Calculated properties

Crystal; Space group; System; Theory; Result; observed
nitratine (NaNO3); R-3c; -; r²SCAN; incompressibility 32 GPa; bulk modulus 26.7 GPa
La3Co2Si3; P21/m; -; r²SCAN; "orbital-resolved DOS at EF for La 5d (eV⁻¹ per La atom) 0.43; orbital-resolved DOS at EF for La 4f (eV⁻¹ per La atom) 0.061; orbital-resolved DOS at EF for Co 3d (eV⁻¹ per Co atom) 0.62; orbital-resolved DOS at EF for Si 3p (eV⁻¹ per Si atom) 0.23"; -
CsCrUO6(OH)·H2O; P21/c; -; r²SCAN; effective mass of electrons 8.80 mₑ; -
YMoN2; Pnma; isolated H solute atom; r²SCAN; "heat of solution of hydrogen on the nitrogen sublattice 0.29 eV; ΔH_sol(H on N site) at saturation 0.38 eV; volume change per H atom substituting for N 1.1 Å³"; -
L12 Pt3Sn; Pm-3m; -; optB88-vdW; lowest optical-branch frequency at the BZ center (negative for an imaginary mode) 78.73 1/cm; -
Ba2Au7Sn; P-4m2; -; r²SCAN; "Sn 5p orbital occupancy per atom 3.0; occupied Sn 5p band center relative to the Fermi level -3.06 eV"; -
Cr3Fe4; I4/mmm; -; r²SCAN; "average atomic basin volume of chromium from Bader analysis 11.8 Å³; average atomic basin volume of iron from Bader analysis 12.5 Å³"; -
TiTa4Se8; P63/mmc; -; r²SCAN; "average atomic basin volume of titanium from Bader analysis 10.7 Å³; average atomic basin volume of tantalum from Bader analysis 14.5 Å³; average atomic basin volume of selenium from Bader analysis 25.4 Å³"; -